[PET-OMat-S (machine-learned potential)] Mg4GaPb (P4/mmm): volume per atom = 25.2 A^3/atom
[r²SCAN+rVV10 with HSE06 band edges] B20 PdGa (100)/orthorhombic InBr (010) (remark: this method failed a lab check: a barrier's change between two metals on one substrate): E_c − E_F at the interface = 0.94 eV, E_F − E_v at the interface = 0.37 eV
[r2SCAN] Sr2CoOsO6 (I4/m), (100) surface, 11.0 Å film (remark: doubtful): specific surface energy = 1.08 J m⁻²
[r²SCAN+U shifted to the HSE06 gap] ZnCoF5 (P21/c): refractive index n for 589 nm light polarised at 25° to the c axis = 1.58, RI at 589 nm (vibration direction 46° from a) = 1.66, refractive index n_b at 589 nm = 1.69